Simulation summary

Calculations on BaY [P6̄m2] with r²SCAN yield a volume of the conventional unit cell (2 atoms) of 85.61 Å³. With GGA-PBEsol, we obtain for HfNbTi2O8 [P422] a volume of the conventional unit cell of 121.0 Å³ and a number of atoms in the cell of 12. With GGA-PBEsol, we obtain for ZnGa₂SeS₃ [Cm] a volume of the conventional unit cell (14 atoms) of 294.7 Å³ and a volume per atom of 21.05 Å³. Calculations on La₆RuSn₂ [P6̄2m] with r²SCAN yield a volume of the conventional unit cell of 281.8 Å³ and a number of atoms in the cell of 9. With r²SCAN, we obtain for YMgZnAl [F4̄3m] a volume of the conventional unit cell (16 atoms) of 325.8 Å³. Calculations on Ti₃SnO₈ [P4̄3m] with PET-OMat-S (machine-learned potential) yield a volume of the conventional unit cell of 120.8 Å³ and a number of formula units Z of 1. Calculations on chalcopyrite CuGaS2 [I-42d] with LDA yield a volume of the conventional unit cell of 287.6 Å³ and a number of formula units Z of 4. With r²SCAN, we obtain for LiSbS [P2₁/m] a volume of the conventional unit cell (6 atoms) of 141.0 Å³. With MACE-MPA-0 (machine-learned potential), we obtain for Mg₈Ag₆Sn [R3̄] a volume of the conventional unit cell (hexagonal axes) of 974.4 Å³, a number of atoms in the cell of 45 and a volume per atom of 21.65 Å³. With PET-OMAD-S (machine-learned potential), we obtain for BaPb₂Te₃ [P3̄m1] a volume of the conventional unit cell of 217.7 Å³, a number of atoms in the cell of 6 and a volume per atom of 36.29 Å³. With r²SCAN, we obtain for ZrNb₂NiB₄ [Pmmm] a volume of the conventional unit cell of 87.20 Å³ and a number of formula units Z of 1. With PET-MAD-S 1.6+D3(BJ) (machine-learned potential), we obtain for V₂S₅ [P2₁/m] a volume of the conventional unit cell (14 atoms) of 278.7 Å³. Calculations on Ba₂CoO₂Cl₂ [I4/mmm] with rev-vdW-DF2 yield a volume of the conventional unit cell (14 atoms) of 273.9 Å³. Calculations on Nb3CAs [Cmcm] with GGA-PBEsol yield a volume of the conventional unit cell of 290.1 Å³ and a number of formula units Z of 4. With SevenNet-0 (machine-learned potential), we obtain for Ti₆CuSe₂ [P6̄2m] a volume of the conventional unit cell of 144.1 Å³, a number of atoms in the cell of 9 and a volume per atom of 16.01 Å³. Calculations on TlMgF₃ fluoroperovskite with r²SCAN yield a volume of the conventional unit cell of 67.95 Å³ and a number of atoms in the cell of 5. With GGA-PBEsol, we obtain for Cs3AuI2 [I4/mmm] a volume of the conventional unit cell of 632.3 Å³ and a number of atoms in the cell of 12. Calculations on SnGe [C2/m] with r2SCAN+rVV10 yield a volume of the conventional unit cell of 453.5 Å³, a number of atoms in the cell of 16 and a volume per atom of 28.35 Å³. Calculations on hexagonal NiSe [P6₃/mmc] with PET-MAD-S 1.6 (machine-learned potential) yield a volume of the conventional unit cell (Z = 2) of 60.44 Å³ and a volume per atom of 15.11 Å³. With GGA-PBEsol, we obtain for InSeO₃H [P1̄] a volume of the conventional unit cell (Z = 2) of 160.4 Å³. Calculations on rutile IrO₂ with GGA-PBE yield a volume of the conventional unit cell (Z = 2) of 65.32 Å³ and a volume per atom of 10.89 Å³. Calculations on Cu₂ZnSi₂ [C2/m] with HSE yield a volume of the conventional unit cell (10 atoms) of 148.8 Å³ and a volume per atom of 14.88 Å³. With r2SCAN+rVV10, we obtain for LuBiSe₃ [Fddd] a volume of the conventional unit cell (80 atoms) of 2346 Å³ and a volume per atom of 29.33 Å³. Calculations on MgPbZnSnTe₄ [P2/m] with r²SCAN yield a volume of the conventional unit cell of 233.4 Å³, a number of formula units Z of 1 and a volume per atom of 29.18 Å³.